Task: estimate the BLYP result for TiAuGa2 intermetallic (P4/mmm).
Answer: unit-cell volume (4 atoms) 69.68 Å³

Q: What does vdW-DF2 give for face-centered cubic Ru?
A: The cell volume is 60.18 Å³ and the number of atoms in the cell is 4.

Q: What does SevenNet-0 (machine-learned potential) give for L12 LaPd3 (Pm-3m)?
A: The volume of the unit cell (4 atoms) is 75.85 Å³.

Task: estimate the r²SCAN result for Zr6AlSnC2 (Fm-3m).
Answer: unit cell volume (40 atoms) 748.0 Å³

Q: What does GGA-PBE give for Ca3NiO4 (calcium nickel oxide) (Pm-3m)?
A: The cell volume is 103.3 Å³ and the number of atoms in the cell is 8.

Task: estimate the PBE+U result for PbFePO5 (C2/m).
Answer: cell volume V 420.2 Å³ and number of formula units Z 4

Q: What does SevenNet-0 (machine-learned potential) give for TbSeO3Cl (Pnma)?
A: The volume of the conventional unit cell (Z = 4) is 471.4 Å³.

Task: estimate the r²SCAN result for Bi4Pt4O13 (bismuth platinum oxide) (F-43m).
Answer: cell volume V 1104 Å³, number of formula units Z 4 and volume per atom 13.14 Å³

Q: What does r2SCAN+U give for KCuMnF6 (C2/c)?
A: The volume of the conventional unit cell (36 atoms) is 545.8 Å³ and the volume per atom is 15.16 Å³.

Task: estimate the GGA-PBEsol result for Ba4SrTa4O15 (barium strontium tantalum oxide) (P-3m1).
Answer: unit-cell volume (Z = 1) 335.4 Å³ and volume per atom 13.97 Å³

Q: What does GGA-PBEsol give for HfMoN2 (P-3m1)?
A: The unit cell volume is 42.82 Å³, the number of atoms in the cell is 4 and the volume per atom is 10.70 Å³.

Q: What does PET-MAD-S 1.6 (machine-learned potential) give for AuAl intermetallic (P4/nmm)?
A: The volume of the unit cell (4 atoms) is 67.79 Å³.

Q: What does PBE+D3(BJ) give for Ta3WS8 (tantalum tungsten sulfide) (Imm2)?
A: The cell volume V (24 atoms) is 434.8 Å³ and the volume per atom is 18.12 Å³.

Q: What does r2SCANh give for In3Ga2P3As2 (Imm2)?
A: The volume of the unit cell is 486.5 Å³ and the number of atoms in the cell is 20.

Task: estimate the HSE result for TiPt2Cu intermetallic (I4/mmm).
Answer: cell volume 113.5 Å³, number of atoms in the cell 8 and volume per atom 14.19 Å³

Q: What does r²SCAN give for Li2PbGeTe2SSe (Cm)?
A: The volume of the conventional unit cell is 431.1 Å³ and the number of formula units Z is 2.